Computed values

Q: What does r2SCAN give for NbV2C2 (R-3m)?
A: The total spin moment is 0.00 μB per formula unit.

Task: estimate the r2SCAN result for orthorhombic ILiMn₂Te₂ (No. 36).
Answer: total spin moment 0.00 μB per formula unit

Q: What does r2SCAN give for orthorhombic MnW (No. 65) (remark: another spin order may be lower)?
A: The total spin moment is 1.61 μB per formula unit.

Q: What does PBE give for orthorhombic CTaTi (No. 65)?
A: The total spin moment is 0.00 μB per formula unit.

Task: estimate the HSE06+D3 result for orthorhombic AgP₃Si₂ (No. 36).
Answer: total spin moment 0.00 μB per formula unit

Q: What does HSE06 give for tetragonal GaInSrTe₄ (No. 82)?
A: The total spin moment is 0.00 μB per formula unit.

Task: estimate the PBEsol result for orthorhombic N₅V₂Zr₃ (No. 71) (remark: another spin order may be lower).
Answer: total spin moment 2.46 μB per formula unit

Task: estimate the PBEsol result for AuAgCo2In2 (P-6m2) (remark: not the ground state).
Answer: total spin moment 2.81 μB per formula unit

Task: estimate the r2SCAN result for triclinic AgCa₁₂O₃₂V₇ (No. 1).
Answer: total spin moment 0.00 μB per formula unit

Task: estimate the vdW-DF2 result for trigonal Co₂Fe₇ (No. 164).
Answer: total spin moment 21.25 μB per formula unit

Task: estimate the HSE06+D3 result for rhombohedral OPb (No. 160).
Answer: total spin moment 0.00 μB per formula unit

Task: estimate the r2SCAN result for monoclinic BaGe₁₂Pt₅ (No. 12).
Answer: total spin moment 0.00 μB per formula unit